According to DFT (r2SCAN), ScCuSn [P6_3mc, No. 186] has an electrical resistivity at 300 K of 21.2 μΩ·cm.